Computed values

r²SCAN gives Pd₈Ge₂Te in C2/m an elastic modulus c11 of 159 GPa, an elastic modulus c12 of 121 GPa, an elastic modulus c13 of 110 GPa, an elastic modulus c22 of 199 GPa, an elastic modulus c23 of 144 GPa and an elastic modulus c33 of 198 GPa. r²SCAN predicts that NbLi₈O₆ in P-1 has an E above hull of 57 meV per atom, a cohesive energy of 4.59 eV/atom and a density of 3.13 g/cc.